DFT results

| crystal | symmetry | system | method | remark | result |
|---|---|---|---|---|---|
| tetragonal AuGaAl | P42/mmc, no. 131 | - | r2SCAN | - | imaginary part of the interband dielectric function at 3 eV 14; imaginary part of the interband dielectric function at 5 eV 5.8 |
| Cr6AlGaN2 | Fm-3m | - | PET-OMat-S (machine-learned potential) | - | lowest zone-center optical phonon frequency (negative if imaginary) 99.03 cm-1 |
| triclinic LiCrV(P2O7)2 | P1, no. 1 | - | r²SCAN+U | - | energy above hull (E_hull) 7 meV/atom; density ρ 3.03 g/cm^3 |
| trigonal SiS2F12 | P-3, no. 147 | - | HSE06 | - | calculated VBM–CBM gap 7.29 eV |
| vanadium(III) oxychloride (VOCl) | - | nanosheet | LDA | - | E_vac − E_F 5.27 eV |
| orthorhombic BaLaAuTeSe2 | Cmcm, no. 63 | vanadium dopant on a La site | r²SCAN+rVV10 with HSE06 band edges | further charges may be stable | (+/0) defect level above the top of the valence band 0.02 eV; (+/0) defect level below the bottom of the conduction band 1.74 eV; (0/−) defect level above the top of the valence band 0.56 eV; (0/−) defect level below the bottom of the conduction band 1.21 eV |
| NaLi2LaCl6 | R3 | - | HSE06 | - | calculated E_g^dir 6.59 eV; bandgap calculated with spin–orbit coupling (SOC) 6.47 eV; calculated smallest same-k valence-to-conduction gap with SOC 6.57 eV |
| cubic TiPd3Si8 | Pm-3m, no. 221 | - | HSE06 | - | calculated VBM–CBM gap 0.00 eV |
| rhombohedral tantalum disulfide (TaS2) | R-3m, no. 166 | at 4 GPa | LDA | - | N(E) within ~0.2 eV of E_F 0.447 states/eV per atom; mean Fermi speed 5.816 10⁵ m/s |
| tetragonal Zr2In | I4/mmm, no. 139 | - | HSEsol | without LO-TO splitting | maximum zone-center phonon frequency (no LO-TO splitting) 176 cm-1 |
| monoclinic lanthanum pentaphosphide (LaP5) | P21/m, no. 11 | - | r²SCAN shifted to the HSE06 gap | - | long-wavelength refractive index 3.25; high-frequency dielectric constant 10.6; n(589 nm) 3.81; birefringence in the long-wavelength limit 0.189; birefringence (λ = 589 nm) 0.066; photon energy hν at the 1 per micron onset of direct absorption 1.38 eV |
| rhombohedral Li2CdSnBr6 | R3, no. 146 | -1.5% biaxial strain in the (10-10) plane | PBEsol | - | energy relative to the unstrained structure 1.423 meV/atom; average in-plane stress (σ_xx + σ_yy)/2 (tensile > 0) -0.570 GPa |
| tetragonal CoRuGa2 | P4/mmm, no. 123 | - | r2SCAN | - | reflectance at 450 nm 47 %; reflectance at 550 nm 52 %; reflectance at 633 nm 55 %; reflectance at 650 nm 55 % |
| tetragonal MgMoPd6 | P4/mmm, no. 123 | - | r2SCAN | - | second-order elastic constant C11 309 GPa; second-order elastic constant C12 85.8 GPa; second-order elastic constant C13 146 GPa; second-order elastic constant C33 278 GPa; second-order elastic constant C44 117 GPa; second-order elastic constant C66 55.2 GPa |
| K2CrO3 | Cmc21 | - | r²SCAN+U | - | density ρ 2.72 g/cm^3; formation energy ΔE_cp relative to the most competing phases 62 meV/atom |
| tetragonal Ba5AuBi2O | P4/mmm, no. 123 | - | r²SCAN+rVV10 | - | unscreened plasma frequency 1.62 eV; Fermi velocity v_F (rms) 3.36 ×10⁵ m/s; ρλ 69.7 ×10⁻¹⁶ Ω m²; lowest plasma frequency ω_p 0.46 eV; ω_p,max 1.96 eV; ρλ product along the best axis 47.5 ×10⁻¹⁶ Ω m² |
| rhombohedral Li7NbO6 | R3, no. 146 | - | HSE06 | - | calculated E_g^dir 5.70 eV; density ρ 3.10 g/cm^3; formation energy ΔE_cp relative to the most competing phases 37 meV/atom |
| orthorhombic Y4Ni3Ge12 | Pmm2, no. 25 | - | r2SCAN | - | 4p orbital population per Ge atom (occupied states) 2.8; barycentre of the filled part of the Ge 4p band referenced to the Fermi energy -3.56 eV |
| Sr2IrPtC2 | Pmmm | - | HISS | - | volume 19.8 A^3/atom |
| LiEu2IrO6 | P21/c | - | r2SCAN | - | reflectance at 450 nm 20 %; reflectance at 550 nm 24 %; reflectance at 633 nm 18 %; reflectance at 650 nm 17 % |
| Zn2TeSe | Cm | +2.4% biaxial strain in the (001) plane | Stillinger-Weber (force field) | - | volume 33.6 A^3/atom |
| monoclinic C4H4N8O2 | P21/c, no. 14 | - | r²SCAN+rVV10 | - | density of states effective mass for electrons 5.8 m0; effective conduction band density of states (300 K) 3.5e+20 cm⁻³; energy separation between the two lowest conduction bands 0.03 eV; effective mass of a hole (m*_h) 3.3 m0; density-of-states mass m_d* for holes 6.6 m0; hole effective density of states (Nv) at room temperature 4.3e+20 cm⁻³ |
| monoclinic CH3Cl | P21/c, no. 14 | - | HSE06+BSE | - | electron–hole binding energy of the lowest direct excitonic state 2.462 eV; lowest optically allowed excitonic transition energy 5.972 eV; real part of the complex refractive index at 589 nm with excitonic effects 1.666 |
| Te_Si at the C54-TiSi2(111)/Si(001) interface | - | 1.12×10¹⁴ per cm² | HSE06 | an idealized interface; the same calculation in r2SCAN failed its lab check | barrier height for electrons (Φ_B,n) 0.37 eV; p-type Schottky barrier height 0.78 eV |
| tetragonal La2FePt3Si4 | P-4m2, no. 115 | - | r2SCAN | - | lanthanum 5d density of states at the Fermi energy per eV per lanthanum atom 0.51; lanthanum 4f density of states at the Fermi energy per eV per lanthanum atom 0.067; iron 3d density of states at the Fermi energy per eV per iron atom 0.85; platinum 5d density of states at the Fermi energy per eV per platinum atom 0.18; silicon 3p density of states at the Fermi energy per eV per silicon atom 0.27 |
| orthorhombic Pd8GaSn2 | Immm, no. 71 | - | r2SCAN | - | absorptive part ε_2 of the interband dielectric function averaged from 800 to 2500 nm 37 |
| tetragonal HfIr2 | I41/amd, no. 141 | - | r2SCAN | - | unscreened plasma frequency 4.77 eV; Fermi velocity v_F (rms) 5.17 ×10⁵ m/s; ρλ 11.5 ×10⁻¹⁶ Ω m²; lowest plasma frequency ω_p 2.84 eV; ω_p,max 5.48 eV; ρλ product along the best axis 8.72 ×10⁻¹⁶ Ω m² |
| monoclinic Ag2VO(P2O7) | P21/c, no. 14 | (011) slab, top layer half a plane of O, then half a plane of O and Ag2O | r²SCAN+U | - | average surface stress (f_xx + f_yy)/2 (positive in tension) 0.3 N/m |
| tetragonal Cu2InAlTe4 | I-4, no. 82 | Ge dopant on an In site, 1 in 5 | PBEsol | - | substitution energy E_sub 1.11 eV |
| Zn2BeO3 | Cmc21 | - | r²SCAN+rVV10 | - | calculated VBM–CBM gap 2.66 eV |
| trigonal HfTiVN3 | P3m1, no. 156 | -0.8% biaxial strain in the (0001) plane | PBEsol | - | lowest zone-center optical phonon frequency (negative if imaginary) 143.0 cm-1 |
| B8 aluminum phosphide | - | C dopant on a P site, 1 in 18 | HSE06 | doubtful: it includes the strain energy of another functional's geometry | substitution energy E_sub 2.44 eV |